We ran r²SCAN on RhInZnO4 (Imma) and found that its constant-volume heat capacity (Cv, 50 K) is 18.9 J/(mol K), its constant-volume heat capacity (Cv, 100 K) is 51.8 J/(mol K), its constant-volume heat capacity (Cv, 200 K) is 105.0 J/(mol K), its constant-volume heat capacity (Cv, 298 K) is 134.4 J/(mol K), its constant-volume heat capacity (Cv, 600 K) is 162.4 J/(mol K) and its constant-volume heat capacity (Cv, 1000 K) is 170.1 J/(mol K).
We ran r²SCAN on Cu4Hf3Si2 (P-62m) and found that its constant-volume heat capacity (Cv, 50 K) is 55.8 J/(mol K), its constant-volume heat capacity (Cv, 100 K) is 129.6 J/(mol K), its constant-volume heat capacity (Cv, 200 K) is 188.1 J/(mol K), its constant-volume heat capacity (Cv, 298 K) is 206.1 J/(mol K), its constant-volume heat capacity (Cv, 600 K) is 219.6 J/(mol K) and its constant-volume heat capacity (Cv, 1000 K) is 222.3 J/(mol K).
We ran r2SCAN+rVV10 on Al2MnTe4 (I-42m) and found that its constant-volume heat capacity (Cv, 50 K) is 69.3 J/(mol K), its constant-volume heat capacity (Cv, 100 K) is 114.8 J/(mol K), its constant-volume heat capacity (Cv, 200 K) is 151.9 J/(mol K), its constant-volume heat capacity (Cv, 298 K) is 163.8 J/(mol K), its constant-volume heat capacity (Cv, 600 K) is 171.5 J/(mol K) and its constant-volume heat capacity (Cv, 1000 K) is 173.6 J/(mol K).
When W2La2O9 (P-1) is calculated with r²SCAN, the constant-volume heat capacity (Cv, 50 K) is 52 J/(mol K), the constant-volume heat capacity (Cv, 100 K) is 118 J/(mol K), the constant-volume heat capacity (Cv, 200 K) is 202 J/(mol K), the constant-volume heat capacity (Cv, 298 K) is 247 J/(mol K), the constant-volume heat capacity (Cv, 600 K) is 299 J/(mol K) and the constant-volume heat capacity (Cv, 1000 K) is 315 J/(mol K).
We ran r2SCAN+U on V2TaMgO6 (P1) and found that its constant-volume heat capacity (Cv, 50 K) is 18 J/(mol K), its constant-volume heat capacity (Cv, 100 K) is 62 J/(mol K), its constant-volume heat capacity (Cv, 200 K) is 143 J/(mol K), its constant-volume heat capacity (Cv, 298 K) is 187 J/(mol K), its constant-volume heat capacity (Cv, 600 K) is 231 J/(mol K) and its constant-volume heat capacity (Cv, 1000 K) is 242 J/(mol K).
We ran r²SCAN on chalcopyrite InCuSe2 (I-42d) and found that its constant-volume heat capacity (Cv, 50 K) is 39.6 J/(mol K), its constant-volume heat capacity (Cv, 100 K) is 71.6 J/(mol K), its constant-volume heat capacity (Cv, 200 K) is 90.8 J/(mol K), its constant-volume heat capacity (Cv, 298 K) is 95.6 J/(mol K), its constant-volume heat capacity (Cv, 600 K) is 98.8 J/(mol K) and its constant-volume heat capacity (Cv, 1000 K) is 99.2 J/(mol K).
When AlZnBS4 (I-4) is calculated with r²SCAN, the constant-volume heat capacity (Cv, 50 K) is 24.5 J/(mol K), the constant-volume heat capacity (Cv, 100 K) is 63.7 J/(mol K), the constant-volume heat capacity (Cv, 200 K) is 115.5 J/(mol K), the constant-volume heat capacity (Cv, 298 K) is 140.0 J/(mol K), the constant-volume heat capacity (Cv, 600 K) is 164.5 J/(mol K) and the constant-volume heat capacity (Cv, 1000 K) is 170.8 J/(mol K).
When I-WCu2S4 (I-42m) is calculated with r2SCAN+rVV10, the constant-volume heat capacity (Cv, 50 K) is 43.4 J/(mol K), the constant-volume heat capacity (Cv, 100 K) is 88.9 J/(mol K), the constant-volume heat capacity (Cv, 200 K) is 137.2 J/(mol K), the constant-volume heat capacity (Cv, 298 K) is 154.7 J/(mol K), the constant-volume heat capacity (Cv, 600 K) is 169.4 J/(mol K) and the constant-volume heat capacity (Cv, 1000 K) is 172.9 J/(mol K).